Formula & Symmetry & Method & Remark & Total magnetic moment per formula unit [μB] \\
\hline
monoclinic Hf-Fe compound HfFe5 & P2/m & DFT (r2SCAN) & another spin order may be lower & 11.08 \\
double perovskite Ba2NaOsO6 & - & DFT (PBEsol) & - & 0.00 \\
orthorhombic Tc-Al compound TcAl6 & Cmcm & DFT (r2SCAN) & - & 0.00 \\
Fe2GaGe2 & C2/m & DFT (r2SCAN) & - & 0.00 \\
hexagonal NbSi2N4 & P63/mmc & DFT (r2SCAN) & the magnetic order is undecided & 0.96 \\
orthorhombic WRe5B2 (tungsten rhenium boride) & Amm2 & DFT (r2SCAN) & - & 0.00 \\
tetragonal Pd-Ag-Au compound Pd12Ag3Au & P4/mmm & DFT (r2SCAN) & - & 2.50 \\
rutile-type ZrO2 & P42/mnm & DFT (r2SCAN) & - & 0.00 \\
tetragonal Li5Mn2N4 (lithium manganese nitride) & P-42m & DFT (r2SCAN) & - & 0.00 \\
tetragonal Ti-W-In compound Ti5W3In2 & P4/mmm & DFT (r2SCAN) & - & 0.00 \\
Ag8Mn7PoF48 & P1 & r²SCAN+U & - & 0.00 \\
Ra2AuP & Fm-3m & hybrid DFT (HSE06) & - & 0.00 \\